Simulation summary

r²SCAN run on orthorhombic Fe2 Pt3 V3 [Immm, No. 71] finished: calculated band gap with spin-orbit coupling = 0.00 eV
HSE06 run on CaMg30ZnO32 [P4/mmm] finished: calculated band gap with spin-orbit coupling = 6.02 eV
HSE06 run on MgS0.244Se0.756 [F-43m, No. 216], random alloy finished: calculated band gap with spin-orbit coupling = 3.68 eV, calculated gap bowing = 0.61 eV
r²SCAN run on orthorhombic Al5 Ir1 Pt1 Sr1 [Imm2, No. 44] finished: calculated band gap with spin-orbit coupling = 0.00 eV